Computed values

Crystal, Symmetry, System, Functional, Result
SrCo2O4, P21/m, T/K = 600, r2SCAN+U, "κL,a 16 W/(m K); lattice thermal conductivity κl in the b direction 11 W/(m K); lattice thermal conductivity κl in the c direction 5.2 W/(m K)"
chalcopyrite MgSnAs2, -, T/K = 300, r2SCAN+rVV10, phonon thermal conductivity (κph) 13 W/(m K); isotopically pure lattice thermal conductivity 13 W/(m K); κ_lat (grain size 100 nm) 4.8 W/(m K); phononic thermal diffusivity 9.3 mm²/s; constant-volume heat capacity 1.41 MJ/(m³ K); heat-capacity-weighted anharmonic linewidth (% of frequency) 0.76
palladium(II) selenate (PdSeO4), C2/c, T/K = 300, r²SCAN, phonon thermal conductivity (κph) 5.0 W/(m K); isotopically pure lattice thermal conductivity 5.0 W/(m K); κ_lat (grain size 100 nm) 3.6 W/(m K); phononic thermal diffusivity 2.5 mm²/s; constant-volume heat capacity 1.97 MJ/(m³ K); heat-capacity-weighted anharmonic linewidth (% of frequency) 2.9
CuPdO2, Pmna, T/K = 600, r²SCAN, "κL,a 24 W/(m K); lattice thermal conductivity κl in the b direction 24 W/(m K); lattice thermal conductivity κl in the c direction 26 W/(m K)"